Calculated properties

formula & space group & theory & volume [Å³/atom] \\
\hline
trigonal Al2B3InP3Sb3 & P31m & PBEsol+D3 & 19.9 \\